Computed values

formula	symmetry	method	450 nm reflectance [%]	550 nm reflectance [%]	633 nm reflectance [%]	650 nm reflectance [%]
Zn9Ir2Ca3	Immm	r2SCAN	54	61	66	66
PdTe2	Cmc21	r²SCAN+rVV10	68	69	66	66
GaCr6Si	Pm-3	r2SCAN	56	55	57	57
NbHfSe4	P2/m	r²SCAN+rVV10	24	29	40	41
Au5Pt2Ba4	P2/m	r2SCAN	37	39	41	41
AuRhY2	Amm2	r2SCAN	53	50	54	54
Ga2PdNi3La2	P3m1	r2SCAN	49	55	54	52
Sr2In3Bi2	C2/m	r²SCAN+rVV10	55	54	55	55
Au3Mg4Ge	P4/mmm	r2SCAN	82	88	88	88
Ir4FeMn3	Pmmm	r2SCAN	67	65	64	64
Zn5Rh2Ba5	C2/m	r2SCAN	50	51	54	54
Al2Y6CN	Fm-3m	r2SCAN	58	50	52	53
In3SbTe2	Immm	r²SCAN+rVV10	62	57	49	47
InAu4Ca2Ge3	P-4m2	r2SCAN	48	44	53	56
BiCa2F2	I4/mmm	r2SCAN	8	65	68	68
Pd3MgCa2Sb4	P-4m2	r2SCAN	39	35	36	38
CoPTe	Pmn21	r2SCAN	52	52	52	52
Nb6P2N	C2/m	r2SCAN	55	56	57	57
Al2Au2Sc	I4/mmm	r2SCAN	56	54	54	54
Sn4GaZn3Sr2	P-4m2	r2SCAN	58	57	56	56
Ta6O	C2/m	r2SCAN	49	55	56	56
Y2CmN3	P-3m1	r2SCAN	25	26	27	27
PtPd8Sb2	Immm	r2SCAN	56	61	62	62
Y3LaSe4	P63/mmc	r²SCAN+rVV10	13	47	68	70
Ga3Au4AgCa2	P-4m2	r2SCAN	64	72	75	75
Pd2CoTe6	P-31m	r²SCAN+rVV10	62	60	64	64
AgIrCa2	P4/mmm	r2SCAN	56	67	73	74
AgCuSb	I4/mmm	r2SCAN	53	53	56	56
HfV2	I4/mmm	r2SCAN	49	49	49	48
Au2CuSc3	P4/mmm	r2SCAN	28	32	49	52
Mn2ScGe2	I4/mmm	r2SCAN	47	49	46	46
SnGa3Cu4La2	P-4m2	r2SCAN	48	54	54	55